First-principles data

BaSr<sub>2</sub>Al<sub>6</sub> (space group P6/mmm)
functional: r²SCAN
unscreened Drude plasma frequency ħω_p: 2.81 eV
lowest of the three principal unscreened plasma energies: 2.05 eV
lowest-energy plasmon: 10.77 eV
fraction of incident sunlight absorbed by an opaque specimen: 52 %
T<sub>lum</sub> (film thickness 10 nm): 46 %
width of the photon-energy range with hyperbolic dispersion: 0.00 eV

SrSnBi<sub>2</sub> (space group P4/mmm)
functional: r2SCAN+rVV10
unscreened Drude plasma frequency ħω_p: 6.88 eV
lowest of the three principal unscreened plasma energies: 6.08 eV
lowest-energy plasmon: 12.53 eV
−ε<sub>1</sub>/ε<sub>2</sub> at 633 nm: 1.3
fraction of incident sunlight absorbed by an opaque specimen: 21 %
T<sub>lum</sub> (film thickness 10 nm): 25 %

Bi<sub>3</sub>O<sub>3</sub>S (space group R-3)
functional: r²SCAN
unscreened Drude plasma frequency ħω_p: 1.77 eV
lowest of the three principal unscreened plasma energies: 1.58 eV
lowest-energy plasmon: 9.77 eV
fraction of incident sunlight absorbed by an opaque specimen: 69 %
T<sub>lum</sub> (film thickness 10 nm): 69 %
width of the photon-energy range with hyperbolic dispersion: 0.00 eV

Y2HfPt3Si4 (space group P-4m2)
functional: r²SCAN
unscreened Drude plasma frequency ħω_p: 3.37 eV
lowest of the three principal unscreened plasma energies: 1.44 eV
lowest-energy plasmon: 17.73 eV
fraction of incident sunlight absorbed by an opaque specimen: 47 %
T<sub>lum</sub> (film thickness 10 nm): 26 %
width of the photon-energy range with hyperbolic dispersion: 0.00 eV

YbRu2P2 (space group I4/mmm)
functional: r²SCAN
unscreened Drude plasma frequency ħω_p: 3.81 eV
lowest of the three principal unscreened plasma energies: 3.46 eV
lowest-energy plasmon: 18.23 eV
fraction of incident sunlight absorbed by an opaque specimen: 49 %
T<sub>lum</sub> (film thickness 10 nm): 32 %
width of the photon-energy range with hyperbolic dispersion: 0.00 eV

BaPd<sub>6</sub>Si<sub>4</sub> (space group P-6m2)
functional: r²SCAN
unscreened Drude plasma frequency ħω_p: 3.87 eV
lowest of the three principal unscreened plasma energies: 3.02 eV
lowest-energy plasmon: 15.89 eV
−ε<sub>1</sub>/ε<sub>2</sub> at 633 nm: 0.26
fraction of incident sunlight absorbed by an opaque specimen: 40 %
T<sub>lum</sub> (film thickness 10 nm): 38 %

Ca4PtGe3 (space group Pmm2)
functional: r²SCAN
unscreened Drude plasma frequency ħω_p: 3.02 eV
lowest of the three principal unscreened plasma energies: 1.51 eV
lowest-energy plasmon: 12.66 eV
fraction of incident sunlight absorbed by an opaque specimen: 56 %
T<sub>lum</sub> (film thickness 10 nm): 35 %
width of the photon-energy range with hyperbolic dispersion: 0.25 eV

Sc<sub>4</sub>AlC<sub>2</sub>S (space group P-6m2)
functional: r²SCAN
unscreened Drude plasma frequency ħω_p: 3.16 eV
lowest of the three principal unscreened plasma energies: 0.15 eV
lowest-energy plasmon: 7.04 eV
fraction of incident sunlight absorbed by an opaque specimen: 57 %
T<sub>lum</sub> (film thickness 10 nm): 37 %
width of the photon-energy range with hyperbolic dispersion: 0.29 eV

TiTaMn<sub>2</sub> (space group Fm-3m)
functional: r²SCAN
unscreened Drude plasma frequency ħω_p: 5.47 eV
lowest-energy plasmon: 10.82 eV
fraction of incident sunlight absorbed by an opaque specimen: 44 %
T<sub>lum</sub> (film thickness 10 nm): 14 %
interband ε<sub>2</sub> averaged over 800–2500 nm: 17

MgRuP (space group P4/nmm)
functional: r²SCAN
unscreened Drude plasma frequency ħω_p: 4.19 eV
lowest of the three principal unscreened plasma energies: 2.41 eV
lowest-energy plasmon: 20.52 eV
fraction of incident sunlight absorbed by an opaque specimen: 55 %
T<sub>lum</sub> (film thickness 10 nm): 32 %
width of the photon-energy range with hyperbolic dispersion: 0.01 eV

Zn2In2Ga (space group P4/mbm)
functional: r²SCAN
unscreened Drude plasma frequency ħω_p: 8.92 eV
lowest of the three principal unscreened plasma energies: 8.55 eV
lowest-energy plasmon: 11.83 eV
−ε<sub>1</sub>/ε<sub>2</sub> at 633 nm: 2.7
fraction of incident sunlight absorbed by an opaque specimen: 10 %
T<sub>lum</sub> (film thickness 10 nm): 13 %

Ba<sub>3</sub>Ga<sub>2</sub>GeSi (space group Imm2)
functional: r²SCAN
unscreened Drude plasma frequency ħω_p: 2.16 eV
lowest of the three principal unscreened plasma energies: 0.72 eV
lowest-energy plasmon: 10.61 eV
fraction of incident sunlight absorbed by an opaque specimen: 58 %
T<sub>lum</sub> (film thickness 10 nm): 31 %
width of the photon-energy range with hyperbolic dispersion: 0.27 eV

Ba2Rh2Sn2N (space group C2/m)
functional: r²SCAN
unscreened Drude plasma frequency ħω_p: 3.80 eV
lowest of the three principal unscreened plasma energies: 2.25 eV
lowest-energy plasmon: 11.19 eV
−ε<sub>1</sub>/ε<sub>2</sub> at 633 nm: 0.00
fraction of incident sunlight absorbed by an opaque specimen: 51 %
T<sub>lum</sub> (film thickness 10 nm): 42 %

Ru<sub>2</sub>SbTe<sub>3</sub> (space group Pm)
functional: r²SCAN
unscreened Drude plasma frequency ħω_p: 2.03 eV
lowest of the three principal unscreened plasma energies: 1.58 eV
lowest-energy plasmon: 19.60 eV
fraction of incident sunlight absorbed by an opaque specimen: 56 %
T<sub>lum</sub> (film thickness 10 nm): 25 %
width of the photon-energy range with hyperbolic dispersion: 0.00 eV

LaNiPdSbAs (space group P4/nmm)
functional: r²SCAN
unscreened Drude plasma frequency ħω_p: 3.64 eV
lowest of the three principal unscreened plasma energies: 2.68 eV
lowest-energy plasmon: 14.71 eV
fraction of incident sunlight absorbed by an opaque specimen: 47 %
T<sub>lum</sub> (film thickness 10 nm): 31 %
width of the photon-energy range with hyperbolic dispersion: 0.00 eV

La<sub>3</sub>Pd<sub>3</sub>Ge<sub>8</sub> (space group C2/m)
functional: r²SCAN
unscreened Drude plasma frequency ħω_p: 3.16 eV
lowest of the three principal unscreened plasma energies: 2.52 eV
lowest-energy plasmon: 14.49 eV
−ε<sub>1</sub>/ε<sub>2</sub> at 633 nm: 0.03
fraction of incident sunlight absorbed by an opaque specimen: 42 %
T<sub>lum</sub> (film thickness 10 nm): 22 %

LaCuAs2 (space group Fmm2)
functional: r²SCAN
unscreened Drude plasma frequency ħω_p: 3.48 eV
lowest of the three principal unscreened plasma energies: 0.79 eV
lowest-energy plasmon: 14.99 eV
fraction of incident sunlight absorbed by an opaque specimen: 53 %
T<sub>lum</sub> (film thickness 10 nm): 26 %
width of the photon-energy range with hyperbolic dispersion: 0.53 eV

ZrTi<sub>3</sub>C<sub>2</sub>Sb<sub>2</sub> (space group P3m1)
functional: r²SCAN
unscreened Drude plasma frequency ħω_p: 4.66 eV
lowest of the three principal unscreened plasma energies: 3.46 eV
lowest-energy plasmon: 18.84 eV
−ε<sub>1</sub>/ε<sub>2</sub> at 633 nm: 0.18
fraction of incident sunlight absorbed by an opaque specimen: 43 %
T<sub>lum</sub> (film thickness 10 nm): 31 %

CoPd (space group Pmma)
functional: r²SCAN
unscreened Drude plasma frequency ħω_p: 6.39 eV
lowest of the three principal unscreened plasma energies: 6.25 eV
−ε<sub>1</sub>/ε<sub>2</sub> at 633 nm: 0.44
fraction of incident sunlight absorbed by an opaque specimen: 31 %
T<sub>lum</sub> (film thickness 10 nm): 20 %
width of the photon-energy range with hyperbolic dispersion: 0.00 eV

Th<sub>6</sub>As<sub>2</sub>P<sub>3</sub>S (space group C2/m)
functional: r2SCAN+rVV10
unscreened Drude plasma frequency ħω_p: 4.30 eV
lowest of the three principal unscreened plasma energies: 3.81 eV
lowest-energy plasmon: 12.78 eV
−ε<sub>1</sub>/ε<sub>2</sub> at 633 nm: 0.19
fraction of incident sunlight absorbed by an opaque specimen: 46 %
T<sub>lum</sub> (film thickness 10 nm): 69 %

Sr<sub>2</sub>Ag<sub>3</sub>Zn<sub>4</sub>Ga (space group P-4m2)
functional: r²SCAN
unscreened Drude plasma frequency ħω_p: 4.99 eV
lowest of the three principal unscreened plasma energies: 4.00 eV
lowest-energy plasmon: 10.09 eV
−ε<sub>1</sub>/ε<sub>2</sub> at 633 nm: 1.1
fraction of incident sunlight absorbed by an opaque specimen: 24 %
T<sub>lum</sub> (film thickness 10 nm): 30 %

Hf<sub>6</sub>NbBi<sub>2</sub> (space group P-62m)
functional: r²SCAN
unscreened Drude plasma frequency ħω_p: 2.10 eV
lowest of the three principal unscreened plasma energies: 1.96 eV
lowest-energy plasmon: 17.60 eV
fraction of incident sunlight absorbed by an opaque specimen: 44 %
T<sub>lum</sub> (film thickness 10 nm): 21 %
width of the photon-energy range with hyperbolic dispersion: 0.00 eV

La<sub>3</sub>Ni<sub>8</sub>Ag (space group R3m)
functional: r²SCAN
unscreened Drude plasma frequency ħω_p: 1.89 eV
lowest of the three principal unscreened plasma energies: 1.74 eV
lowest-energy plasmon: 11.44 eV
fraction of incident sunlight absorbed by an opaque specimen: 41 %
T<sub>lum</sub> (film thickness 10 nm): 20 %
width of the photon-energy range with hyperbolic dispersion: 0.00 eV

Sc<sub>2</sub>MgZn<sub>3</sub> (space group P-3m1)
functional: r²SCAN
unscreened Drude plasma frequency ħω_p: 3.54 eV
lowest-energy plasmon: 13.19 eV
fraction of incident sunlight absorbed by an opaque specimen: 42 %
T<sub>lum</sub> (film thickness 10 nm): 28 %
width of the photon-energy range with hyperbolic dispersion: 0.00 eV
interband ε<sub>2</sub> averaged over 800–2500 nm: 37

Ca<sub>4</sub>RuAg (space group C2/c)
functional: r²SCAN
unscreened Drude plasma frequency ħω_p: 2.59 eV
lowest of the three principal unscreened plasma energies: 2.15 eV
lowest-energy plasmon: 9.53 eV
−ε<sub>1</sub>/ε<sub>2</sub> at 633 nm: 0.70
fraction of incident sunlight absorbed by an opaque specimen: 39 %
T<sub>lum</sub> (film thickness 10 nm): 40 %

Cu<sub>4</sub>Au<sub>3</sub>Al<sub>2</sub> (space group P-1)
functional: r²SCAN
unscreened Drude plasma frequency ħω_p: 7.01 eV
lowest of the three principal unscreened plasma energies: 6.35 eV
−ε<sub>1</sub>/ε<sub>2</sub> at 633 nm: 1.2
fraction of incident sunlight absorbed by an opaque specimen: 26 %
T<sub>lum</sub> (film thickness 10 nm): 36 %
width of the photon-energy range with hyperbolic dispersion: 0.00 eV

Mg<sub>2</sub>IrPt (space group Fm-3m)
functional: r²SCAN
unscreened Drude plasma frequency ħω_p: 7.08 eV
lowest-energy plasmon: 16.22 eV
−ε<sub>1</sub>/ε<sub>2</sub> at 633 nm: 0.76
fraction of incident sunlight absorbed by an opaque specimen: 29 %
T<sub>lum</sub> (film thickness 10 nm): 27 %
interband ε<sub>2</sub> averaged over 800–2500 nm: 24

Pd4Pt2Sn (space group C2/m)
functional: r²SCAN
unscreened Drude plasma frequency ħω_p: 3.95 eV
lowest of the three principal unscreened plasma energies: 3.64 eV
lowest-energy plasmon: 20.98 eV
−ε<sub>1</sub>/ε<sub>2</sub> at 633 nm: 0.60
fraction of incident sunlight absorbed by an opaque specimen: 30 %
T<sub>lum</sub> (film thickness 10 nm): 23 %

SrPd<sub>2</sub>In (space group R-3m)
functional: r²SCAN
unscreened Drude plasma frequency ħω_p: 6.14 eV
lowest of the three principal unscreened plasma energies: 4.02 eV
lowest-energy plasmon: 9.87 eV
−ε<sub>1</sub>/ε<sub>2</sub> at 633 nm: 0.49
fraction of incident sunlight absorbed by an opaque specimen: 35 %

Ti5NbIn4 (space group P4/mmm)
functional: r²SCAN
unscreened Drude plasma frequency ħω_p: 2.62 eV
lowest of the three principal unscreened plasma energies: 0.87 eV
lowest-energy plasmon: 14.28 eV
fraction of incident sunlight absorbed by an opaque specimen: 45 %
T<sub>lum</sub> (film thickness 10 nm): 23 %
width of the photon-energy range with hyperbolic dispersion: 0.00 eV

CaIr2In5 (space group Immm)
functional: r²SCAN
unscreened Drude plasma frequency ħω_p: 4.19 eV
lowest of the three principal unscreened plasma energies: 3.76 eV
lowest-energy plasmon: 12.64 eV
−ε<sub>1</sub>/ε<sub>2</sub> at 633 nm: 0.09
fraction of incident sunlight absorbed by an opaque specimen: 41 %
T<sub>lum</sub> (film thickness 10 nm): 27 %

Mg<sub>6</sub>Ni<sub>2</sub>In (space group Immm)
functional: r²SCAN
unscreened Drude plasma frequency ħω_p: 4.25 eV
lowest of the three principal unscreened plasma energies: 3.90 eV
lowest-energy plasmon: 11.43 eV
−ε<sub>1</sub>/ε<sub>2</sub> at 633 nm: 0.46
fraction of incident sunlight absorbed by an opaque specimen: 28 %
T<sub>lum</sub> (film thickness 10 nm): 18 %